DFT results

Crystal	Space group	Theory	Remark	Result
orthorhombic BaCdAu₂Zn	F222	optPBE-vdW	-	unit cell volume (Z = 4) 509.9 Å³; volume per atom 25.50 Å³
monoclinic In₃N₂P	Cm	MACE-MPA-0 (machine-learned potential)	-	unit cell volume (Z = 4) 455.7 Å³
orthorhombic MgInBr₃	Pnma	PBEsol	-	unit cell volume (20 atoms) 554.2 Å³
double perovskite Ba₂NiWO₆	-	r2SCAN+U	-	unit cell volume (40 atoms) 528.8 Å³
rhombohedral NaLaTe₂	R3̄m	r2SCAN	-	unit cell volume (hexagonal axes, Z = 3) 419.0 Å³; volume per atom 34.92 Å³
PbSn4Te5	I4/mmm	rSCAN	-	unit cell volume 658.2 Å³; number of atoms in the cell 20
Ge3C	R-3m	GFN1-xTB (tight binding)	-	unit cell volume (hexagonal axes, 24 atoms) 446.0 Å³; volume per atom 18.58 Å³
BiSeI	P21/m	HSE06+D3	-	unit cell volume (6 atoms) 220.2 Å³
triclinic PN₂Cl₅	P1	HSE06+D3	-	unit cell volume 231.2 Å³; number of atoms in the cell 8
tetragonal AuAg₄	I4/mmm	r2SCAN	-	unit cell volume (Z = 2) 173.1 Å³
cubic BeTe	F4̄3m	rSCAN	-	unit cell volume 180.6 Å³; number of formula units Z 4
orthorhombic SrB₂O₄	Pbcn	r2SCAN	-	unit cell volume (Z = 4) 344.1 Å³
monoclinic SiO₂	C2/c	rigid-ion Morse (force field)	doubtful: it relaxed to a cell whose proportions differ from the given one's by over 8%	unit cell volume (Z = 8) 318.5 Å³
monoclinic Eu₂O₂(SO₄)	C2/c	AM05	-	unit cell volume 445.7 Å³; number of atoms in the cell 36; volume per atom 12.38 Å³
monoclinic Ag₈Cd₄Si₄TeS₁₅	Cm	r2SCANh	-	unit cell volume (64 atoms) 1454 Å³
trigonal Pt₂PdFe₃	P3m1	r2SCAN	-	unit cell volume 83.63 Å³; number of formula units Z 1
K2SrSnI6	R3	r2SCAN	-	unit cell volume (hexagonal axes) 1430 Å³; number of formula units Z 3; volume per atom 47.68 Å³
triclinic Li₃Nb₃TeO₁₂	P1	r2SCAN	-	unit cell volume 208.0 Å³; number of formula units Z 1; volume per atom 10.95 Å³
tetragonal U₂O₃	P4̄m2	r2SCAN	-	unit cell volume (Z = 1) 72.65 Å³
monoclinic AlVSeS₃	P2₁/m	r2SCAN+rVV10	-	unit cell volume 458.9 Å³; number of atoms in the cell 24
orthorhombic Sc₆AlGa₃N₁₀	Amm2	PET-OMAD-S (machine-learned potential)	-	unit cell volume (40 atoms) 418.8 Å³
orthorhombic MnNiPt	Pnma	PBE	-	unit cell volume (Z = 4) 159.1 Å³
tetragonal Ho₂NiTe₂	P4̄m2	r2SCAN	-	unit cell volume 118.1 Å³; number of atoms in the cell 5; volume per atom 23.63 Å³
orthorhombic Si₂ZrTiO₈	Imm2	HSE06	-	unit cell volume (24 atoms) 231.1 Å³
monoclinic Bi₂RuFeO₆	C2/m	PBEsol	-	unit cell volume (Z = 2) 243.1 Å³
orthorhombic Nb₄MnRu	Pmma	MACE-MPA-0 (machine-learned potential)	-	unit cell volume 194.8 Å³; number of formula units Z 2
Ba2EuSb2	P-3m1	PET-OMat-S (machine-learned potential)	-	unit cell volume 213.1 Å³; number of formula units Z 1
wurtzite ZnO	P63mc	r2SCAN	-	unit cell volume 47.24 Å³; number of formula units Z 2
monoclinic Sn₇SiC₄Ge₄	Cm	PET-MAD-S 1.6 (machine-learned potential)	-	unit cell volume 664.3 Å³; number of formula units Z 2
monoclinic YInN₂	C2/m	PBE	-	unit cell volume (Z = 6) 335.4 Å³
monoclinic Nb₆Pt₃CuNi₂	C2/m	HISS	-	unit cell volume (24 atoms) 361.3 Å³; volume per atom 15.05 Å³
trigonal SiC	P3̄m1	r2SCAN	-	unit cell volume 167.8 Å³; number of atoms in the cell 16